ZrO2 (Pca21), Si on O's site, site 4a at 0.13 0.43 0.36
functional: r2SCAN with HSE06 band edges
remark: further charges may be stable
(2-/0) thermodynamic transition level above the valence band edge: 4.45 eV
(2-/0) thermodynamic transition level below the conduction band edge: 1.04 eV

LiCuAl$_{2}$Se$_{2}$S$_{2}$ (P$\bar{4}$), 2/2 superlattice
functional: r2SCAN meta-GGA
formation energy per atom: -1.1 eV/atom

PtCoO$_{2}$(01$\bar{1}$2)/BeTe(110) interface
functional: r2SCAN+rVV10
remark: this method failed a lab check: work of separation
work of separation: 0.980 J/m2

Ta$_{3}$Mo$_{2}$ (R$\bar{3}$m)
functional: r2SCAN meta-GGA
bulk modulus B: 231 GPa

C$_{16}$H$_{15}$NO (P1)
functional: r2SCAN+rVV10
⟨V$_{Bader}$⟩(C): 10.0 Å3
⟨V$_{Bader}$⟩(H): 6.6 Å3
⟨V$_{Bader}$⟩(O): 17.9 Å3
⟨V$_{Bader}$⟩(N): 12.0 Å3

Cs2NbBr6 (Fm-3m)
functional: r2SCAN+rVV10
magnitude of e²qQ/h at the Nb site: 107 MHz
highest-frequency Nb NQR line: 17.9 MHz
electric field gradient V$_{zz}$ at Br: 16.5 ×10²¹ V/m²
asymmetry parameter of the electric field gradient at Br: 0.36
magnitude of e²qQ/h at the Br site: 123 MHz
highest-frequency Br NQR line: 62.8 MHz

C$_{24}$H$_{24}$B$_{2}$O$_{6}$ (P$\bar{1}$)
functional: r2SCAN+rVV10
electric field gradient V$_{zz}$ at B: 2.55 ×10²¹ V/m²
asymmetry parameter of the electric field gradient at B: 0.92
magnitude of e²qQ/h at the B site: 2.51 MHz
highest-frequency B NQR line: 1.42 MHz

MgCN$_{2}$ (R$\bar{3}$m)
functional: r2SCAN meta-GGA
phonon-induced slope of E$_{g}$(T) at 300 K without thermal expansion: -0.70 meV/K
electron-phonon zero-point renormalization of the band gap (fixed lattice): -562 meV
electron-phonon renormalization of the band gap at 300 K (fixed lattice): -666 meV

Ca$_{2}$Ir$_{2}$Ga (C2/c)
functional: r2SCAN meta-GGA
density of states at the Fermi level with spin-orbit coupling: 0.62 per eV per atom

TiNb2Mo (Fm-3m)
functional: r2SCAN+rVV10
calculated bandgap energy: 0.0 eV

NaC$_{6}$O$_{2}$Br$_{4}$ (P2$_{1}$/c), at a temperature of 300 K
functional: r2SCAN+rVV10
cubic anharmonic force as a percentage of the harmonic force at classical thermal displacements: 12
percentage of the inverse lifetime of heat-carrying phonons due to four-phonon collisions: 15
off-diagonal contribution to lattice thermal conductivity in percent: 16

IrRu$_{6}$ (R$\bar{3}$m)
functional: r2SCAN+rVV10
DOS within ~0.2 eV of E$_{F}$: 0.978 states/eV per atom

Sc$_{2}$Pt$_{3}$Cu$_{4}$ (C2/m)
functional: r2SCAN meta-GGA
calculated bandgap energy: 0.0 eV

Al$_{2}$SnO$_{4}$ (Ama2), electrons in the conduction band
functional: r2SCAN + SOC
peak τ-scaled power factor σS²/τ at 300 K: 14 ×10¹⁰ W/(m K² s)
peak τ-scaled power factor σS²/τ at 600 K: 31 ×10¹⁰ W/(m K² s)
peak τ-scaled power factor σS²/τ at 900 K: 43 ×10¹⁰ W/(m K² s)

C$_{13}$H$_{14}$Cl$_{2}$CoN$_{2}$ (Imm2)
functional: r2SCAN+rVV10
vibrational free energy F$_{vib}$ at T = 50 K: 213 meV/atom
vibrational free energy F$_{vib}$ at T = 100 K: 211 meV/atom
vibrational free energy F$_{vib}$ at T = 200 K: 206 meV/atom
vibrational free energy F$_{vib}$ at T = 298 K: 197 meV/atom
vibrational free energy F$_{vib}$ at T = 600 K: 150 meV/atom
vibrational free energy F$_{vib}$ at T = 1000 K: 52 meV/atom

C18H8Mn2O6 (P21/c)
functional: r2SCAN+rVV10
energy above the convex hull: 379 meV/atom
cohesive energy: 5.58 eV/atom
density ρ: 1.81 g/cm3